YInF6 in No. 225 by HSE06 hybrid DFT => cell volume V 612.2 Å³, number of formula units Z 4
Li4CaN2 in No. 141 by MACE-MPA-0 (machine-learned potential) => cell volume V 359.1 Å³, number of formula units Z 4
GeNb2O5 in No. 2 by r2SCAN meta-GGA => cell volume V (Z = 6) 724.3 Å³
La2YSc3O9 in No. 156 by MACE-MPA-0 (machine-learned potential) => cell volume V (Z = 1) 200.9 Å³, volume per atom 13.39 Å³
PbAs2Te4 in No. 166 by optB88-vdW => cell volume V (hexagonal axes, Z = 3) 663.3 Å³
SrY2Zn2Bi4 in P63/mmc by r2SCAN meta-GGA => cell volume V 553.1 Å³, number of formula units Z 2
Sr4RhNbO8 in No. 12 by DFT (PBE) => cell volume V (Z = 2) 412.5 Å³
Cd6S2SeTe3 in No. 156 by Stillinger-Weber (force field) => cell volume V 355.9 Å³, number of atoms in the cell 12, volume per atom 29.66 Å³
BaYFeO4 in No. 62 by r2SCAN+U => cell volume V (Z = 8) 770.6 Å³
MoTiSe4 in P-6m2 by rVV10 => cell volume V 132.2 Å³, number of formula units Z 1, volume per atom 22.03 Å³
cubic PbF2 by PET-OMat-S (machine-learned potential) => cell volume V (12 atoms) 215.5 Å³
Y2O3 in No. 12 by r2SCAN meta-GGA => cell volume V 135.3 Å³, number of formula units Z 2, volume per atom 13.53 Å³
In2Al4As3Bi3 in No. 156 by PET-OMAD-S+D3(BJ) (machine-learned potential) => cell volume V 335.1 Å³, number of formula units Z 1
PdCrSe4 in No. 12 by r2SCAN+rVV10 => cell volume V 243.8 Å³, number of formula units Z 2
RuSi in No. 71 by r2SCAN meta-GGA => cell volume V (8 atoms) 106.2 Å³
HfZr2S5Te in No. 1 by HSE06+D3 => cell volume V 224.4 Å³, number of atoms in the cell 9
CsRbHgTe in No. 216 by HSE06 hybrid DFT => cell volume V (Z = 4) 704.7 Å³
Co2P2S3Se3 in No. 146 by r2SCAN+rVV10 => cell volume V (hexagonal axes) 569.5 Å³, number of atoms in the cell 30, volume per atom 18.98 Å³
ScNi4In in No. 65 by HSE03 => cell volume V 172.2 Å³, number of atoms in the cell 12, volume per atom 14.35 Å³
RuSe2 in P63/mmc by PBE+rVV10L => cell volume V (Z = 2) 122.3 Å³
α-B6O by PET-OMAD-S (machine-learned potential) => cell volume V (hexagonal axes, Z = 6) 305.9 Å³
ferruccite (NaBF4) by AM05 => cell volume V 308.4 Å³, number of atoms in the cell 24, volume per atom 12.85 Å³
Rb3Tl2Cl3F2 in I4/mmm by r2SCAN+rVV10 => cell volume V (20 atoms) 664.8 Å³
Ni2Bi3 in No. 194 by r2SCAN meta-GGA => cell volume V 225.4 Å³, number of atoms in the cell 10